{"formula": "Ag₃NbSe₂Te₂", "sg": "#35", "xc": "PBEsol", "compression modulus [GPa]": 25}
{"formula": "BaPdZnSi2", "sg": "I-4m2", "xc": "r2SCAN", "computed band gap Eg [eV]": 0.00}
{"formula": "VSn₂I₆", "sg": "#12", "xc": "r2SCAN+rVV10", "remark": "without LO-TO splitting", "highest-frequency Γ mode without LO–TO splitting [cm-1]": 192}
{"formula": "Tl2HgSnSe4", "sg": "I-42m", "xc": "r2SCAN+rVV10", "effective mass of holes in the a–b plane [m₀]": 0.39, "c-axis hole effective mass [m₀]": 1.4}
{"formula": "Ti₄C₃N", "sg": "#221", "xc": "r2SCAN", "Ti root mean square displacement (1D RMSD) at 298 K [Å]": 0.052, "C root mean square displacement (1D RMSD) at 298 K [Å]": 0.056, "N root mean square displacement (1D RMSD) at 298 K [Å]": 0.057}
{"formula": "a-TiO₂", "case": "Pb substituting for Ti (Pb(Ti)), site-averaged", "xc": "HSE06", "remark": "this method failed its lab check; a learned potential made the glass", "transition level (0/2-) above Ev [eV]": 2.20, "transition level (0/2-) below Ec [eV]": 2.04}
{"formula": "GdInI₆", "sg": "#5", "xc": "r2SCAN+rVV10", "size of the In NMR quadrupolar coupling CQ [MHz]": 22.5, "highest zero-field quadrupole resonance frequency of the In nuclei [MHz]": 3.68}
{"formula": "MgAl₂GeN₄", "sg": "#121", "case": "holes in the valence band", "xc": "r2SCAN+SOC", "maximum S²σ/τ at 300 K [×10¹⁰ W/(m K² s)]": 45, "maximum S²σ/τ at 600 K [×10¹⁰ W/(m K² s)]": 72, "maximum S²σ/τ at 900 K [×10¹⁰ W/(m K² s)]": 78}
{"formula": "La₃Pd₅Al₆", "sg": "#59", "xc": "r2SCAN", "mean Bader charge on lanthanum atoms [e]": 1.43, "mean Bader charge on palladium atoms [e]": -2.11, "mean Bader charge on aluminum atoms [e]": 1.04}
{"formula": "rock-salt CsH", "sg": "#225", "xc": "GW (G₀W₀@PBE)", "computed band gap Eg [eV]": 4.22, "expt.": "band gap = 4.4 eV (at zero pressure)"}
{"formula": "BaSn₂O₃", "sg": "#12", "xc": "HSE06", "computed direct band gap [eV]": 0.69, "computed band gap with SOC [eV]": 0.67, "computed minimum direct band gap with spin-orbit coupling [eV]": 0.69}
{"formula": "F-43m CuBr(110) on I-42d AgInS2(110)", "xc": "r2SCAN+rVV10", "remark": "this method missed its lab check", "VBO (CuBr − AgInS₂) [eV]": 1.10, "CBO (CuBr − AgInS₂) [eV]": 1.18}
{"formula": "YMgRhIn₃", "sg": "#51", "xc": "r2SCAN", "ε2 at 0.5 eV excluding the intraband (Drude) term": 25, "ε2 at 0.75 eV excluding the intraband (Drude) term": 23, "ε2 at 1 eV excluding the intraband (Drude) term": 16, "ε2 at 1.25 eV excluding the intraband (Drude) term": 29, "ε2 at 1.5 eV excluding the intraband (Drude) term": 32, "ε2 at 2 eV excluding the intraband (Drude) term": 30}
{"formula": "Ba₂Bi₂O₂S₃", "sg": "#12", "case": "(010) face, top layer S (out of Ba₂Bi₂O₂S₃), then Ba₂Bi₂O₂S₂ (out of Ba₂Bi₂O₂S₃) and Ba₂Bi₂O₂S₃", "xc": "r2SCAN+rVV10", "surface formation energy [J m⁻²]": 0.69}
{"formula": "Mg₂ZnWN₄", "sg": "#121", "case": "electrons in the conduction band", "xc": "HSE06+SOC", "maximum S²σ/τ at 300 K [×10¹⁰ W/(m K² s)]": 5.5, "maximum S²σ/τ at 600 K [×10¹⁰ W/(m K² s)]": 14, "maximum S²σ/τ at 900 K [×10¹⁰ W/(m K² s)]": 25}
{"formula": "CuGaTi₂O₆", "sg": "#146", "case": "-3.6% biaxial strain in (101̄0), no Poisson relaxation", "xc": "mBJ", "computed direct gap Eg,dir [eV]": 0.973}
{"formula": "Bi₂SiO₅", "sg": "#62", "xc": "r2SCAN", "ΔE_hull [meV atom⁻¹]": 115, "cohesive energy of the solid [eV per atom]": 4.81, "theoretical density [g/cm³]": 7.59, "formation energy per atom including spin-orbit coupling [eV per atom]": -1.760}
{"formula": "Ti₃CBi", "sg": "#63", "xc": "r2SCAN", "elastic modulus c11 [GPa]": 210, "elastic modulus c12 [GPa]": 101, "elastic modulus c13 [GPa]": 87.2, "elastic modulus c22 [GPa]": 112, "elastic modulus c23 [GPa]": 103, "elastic modulus c33 [GPa]": 254}
{"formula": "Ag2Cd2I3Cl3", "sg": "Cm", "xc": "LDA", "cell volume per atom [Å3/atom]": 28.0}
{"formula": "In₂Te", "sg": "#63", "case": "(001) face, top layer In₂Te, then In₂Te", "xc": "r2SCAN+rVV10", "surface relaxation Δz of the outer Te atoms (relative to the slab center, outward positive) [Å]": 0.36}
{"formula": "VTiTaB3", "sg": "Imm2", "xc": "PBEsol", "cell volume per atom [Å3/atom]": 10.9}
{"formula": "La₂Rh₄GaAs₃", "sg": "#115", "xc": "r2SCAN", "ρλ along the worst axis [×10⁻¹⁶ Ω m²]": 70.8}
{"formula": "YSeCl", "sg": "#59", "xc": "r2SCAN+rVV10", "mean atoms-in-molecules (AIM) basin volume for Y [Å^3]": 14.8, "mean atoms-in-molecules (AIM) basin volume for Se [Å^3]": 36.1, "mean atoms-in-molecules (AIM) basin volume for Cl [Å^3]": 34.2}
{"formula": "TaS₂/monolayer GaSe", "xc": "r2SCAN+rVV10 with HSE06 band edges", "remark": "this method failed a lab check: a barrier's change between two contacts, against spectra", "electron injection barrier [eV]": 2.43, "hole injection barrier [eV]": 0.560}
{"formula": "TiTa₂VC₂", "sg": "#6", "xc": "PBEsol", "lowest optical phonon frequency at Γ (imaginary shown as negative) [cm-1]": 147.8, "EPC constant λ": 0.187, "electron mean free path λ (300 K) [nm]": 10.10}
{"formula": "TaW14Mo", "sg": "Cmmm", "xc": "r2SCAN", "formation energy per atom [eV per atom]": -0.03}
{"formula": "Co₃Ni₄", "sg": "#63", "xc": "r2SCAN+DMFT at 600 K with a fixed double counting, paramagnetic", "DMFT gap in the paramagnetic phase [eV]": 0.0}
{"formula": "Zr₄GaC₂", "sg": "#63", "xc": "r2SCAN", "average second-order on-site IFC of Zr atoms [N/m]": 208, "average second-order on-site IFC of Ga atoms [N/m]": 130, "average second-order on-site IFC of C atoms [N/m]": 173}
{"formula": "ZrAg₅", "sg": "#123", "xc": "EAM (force field)", "lowest optical phonon frequency at Γ (imaginary shown as negative) [cm-1]": 59.90}
{"formula": "β-Si₃N₄", "sg": "#176", "case": "Ge–H complex (Ge(Si)–Hᵢ)", "xc": "HSE06", "pairing energy (positive means attraction) for (Ge(Si)–Hᵢ)¹⁺ from Ge(Si)⁰ + Hᵢ¹⁺ [eV]": 0.06, "pairing energy (positive means attraction) for (Ge(Si)–Hᵢ)¹⁻ from Ge(Si)⁰ + Hᵢ¹⁻ [eV]": 0.68}
{"formula": "crystalline W3HfN4 on amorphous HfO2 with 7 O/nm² between them", "xc": "r2SCAN with HSE06 band edges", "remark": "a learned potential made the glass; doubtful", "hole injection barrier [eV]": 3.015}
{"formula": "LiLaNpO5", "sg": "C2/c", "xc": "r2SCAN shifted to the HSE06 gap", "refractive index at 589 nm for light polarized at 58° to a": 1.94, "nb(589 nm)": 2.05, "refractive index at 589 nm at 31° to the c axis": 2.11}